First-principles data

According to LDA, B4AlP3As2 (Imm2) has a unit cell volume (20 atoms) of 274.9 Å³.
At the HSE06 level, InAlN2 (R3m) shows a conventional cell volume (hexagonal axes) of 308.7 Å³ and a number of formula units Z of 6.
According to r2SCAN, orthorhombic KTeF5 (Pbcm) has a cell volume V (28 atoms) of 485.0 Å³.
According to PBEsol, pyrochlore Cd2Sb2O7 has a cell volume V of 1101 Å³ and a number of formula units Z of 8.
According to r²SCAN+D3(BJ), AlNbSe2Te2 (P-6m2) has a conventional cell volume (Z = 1) of 143.9 Å³.
According to r2SCAN, monoclinic Pd4SnH2 (C2) has a cell volume V of 344.1 Å³ and a number of atoms in the cell of 28.
According to MACE-MPA-0+D3(BJ) (machine-learned potential), cubic BaLa2O4 (Fd-3m) has a conventional cell volume of 1153 Å³, a number of formula units Z of 8 and a volume per atom of 20.58 Å³.
At the r2SCAN level, orthorhombic Pd6BiSb (Pmma) shows a volume of the conventional unit cell of 267.8 Å³ and a number of formula units Z of 2.